Computed values

compound, symmetry, method, result
barium strontium titanium oxide (BaSrTi2O6), "Amm2, orthorhombic", SevenNet-l3i5 (machine-learned potential), volume of the unit cell 258.9 Å³; number of atoms in the cell 20
intermetallic Lu2PdPt, "Fm-3m, cubic", r2SCAN meta-GGA, volume of the conventional unit cell (16 atoms) 316.5 Å³; volume per atom 19.78 Å³
cubic ZrO2, Fm-3m, DFT (PBE), cell volume V 134.3 Å³; number of formula units Z 4; volume per atom 11.20 Å³
AlO3Sb, "P-31m, trigonal", r²SCAN+rVV10, unit cell volume (10 atoms) 176.5 Å³
dysprosium copper indium oxide (DyCu2InO4), "P-3m1, trigonal", r2SCAN meta-GGA, volume of the unit cell (Z = 1) 116.2 Å³; volume per atom 14.52 Å³
C16H48Ge4Al2P2, P-1, r²SCAN+D3(BJ), unit cell volume (72 atoms) 710.9 Å³; volume per atom 9.874 Å³
lutetium manganese antimonide (LuMn2Sb2), "P-3m1, trigonal", HSE06 hybrid DFT, cell volume (5 atoms) 124.3 Å³
magnesium cobalt oxide (MgCoO2), "Pmn2_1, orthorhombic", PET-OMat-S (machine-learned potential), cell volume V 98.09 Å³; number of atoms in the cell 8
vanadium tin sulfide (VSn2S6), "P-3m1, trigonal", PBE+D3(BJ), volume of the unit cell (Z = 1) 185.1 Å³; volume per atom 20.57 Å³
intermetallic KNaGa3, "I4/mmm, tetragonal", vdW-DF-cx, unit cell volume (20 atoms) 520.5 Å³
intermetallic MnNiRhIn, "F-43m, cubic", r2SCAN meta-GGA, conventional cell volume (Z = 4) 233.9 Å³
Ag4I2O4Se, "Pna2_1, orthorhombic", r2SCAN meta-GGA, cell volume 880.4 Å³; number of atoms in the cell 44
Cl8S2Se4Ti5, "P3, trigonal", r²SCAN+rVV10, conventional cell volume (19 atoms) 499.1 Å³
zirconium tantalum gallium carbide (ZrTaGaC), "P-6m2, hexagonal", r2SCAN meta-GGA, volume of the conventional unit cell (Z = 2) 123.1 Å³
GaAlWO6, P-421m, PET-MAD-S 1.6 (machine-learned potential), conventional cell volume 179.8 Å³; number of atoms in the cell 18
As4Te3, "R-3m, rhombohedral", HSEsol, unit-cell volume (hexagonal axes) 522.9 Å³; number of formula units Z 3; volume per atom 24.90 Å³
ScAl3N4, P-43m, WC, cell volume V 91.69 Å³; number of formula units Z 1
intermetallic La2Pt8NiPd, "P-6m2, hexagonal", r²SCAN-L, unit cell volume (12 atoms) 222.7 Å³; volume per atom 18.56 Å³
magnesium zinc chromium oxide (MgZnCr2O8), "P2, monoclinic", DFT (PBE), conventional cell volume 124.4 Å³; number of atoms in the cell 12
LiCu3O4, P-1, r2SCAN meta-GGA, unit-cell volume 79.04 Å³; number of formula units Z 1; volume per atom 9.880 Å³
palladium indium bismuth antimonide (Pd6In2BiSb), "P-6m2, hexagonal", r2SCAN meta-GGA, conventional cell volume (10 atoms) 194.1 Å³
intermetallic Fe2Co5, "Immm, orthorhombic", MACE-MPA-0 (machine-learned potential), cell volume (14 atoms) 158.5 Å³
yttrium molybdenum nitride (YMoN3), "Ama2, orthorhombic", r2SCAN meta-GGA, volume of the unit cell (20 atoms) 292.2 Å³; volume per atom 14.61 Å³
O3SiZn, "R3c, rhombohedral", DFT (PBE), "cell volume V (hexagonal axes, 30 atoms) 261.4 Å³"
AlGa2Nb3N8, Pm, DFT-LDA, cell volume V 194.9 Å³; number of formula units Z 1
intermetallic MoMn6Co, "P-6m2, hexagonal", MACE-MPA-0 (machine-learned potential), unit-cell volume (8 atoms) 92.16 Å³; volume per atom 11.52 Å³
strontium copper tungsten oxide (SrCu7W8O32), "C2, monoclinic", r²SCAN+U, unit cell volume (Z = 2) 1084 Å³
cesium rubidium palladium carbide (CsRbPdC2), "P3m1, trigonal", HISS+SOC, unit cell volume (5 atoms) 140.1 Å³
lanthanum yttrium fluoride (LaYF6), "P4_2/m, tetragonal", r2SCAN meta-GGA, cell volume V 233.0 Å³; number of atoms in the cell 16
magnesium aluminum oxide (MgAl2O4), "R3m, rhombohedral", r2SCAN meta-GGA, volume of the unit cell (hexagonal axes) 1579 Å³; number of formula units Z 24; volume per atom 9.400 Å³
MgMnOS, "Cm, monoclinic", DFT (PBE), conventional cell volume 111.9 Å³; number of formula units Z 2; volume per atom 13.99 Å³
cubic TiS2, Fd-3m, DFT (PBEsol), conventional cell volume (48 atoms) 889.1 Å³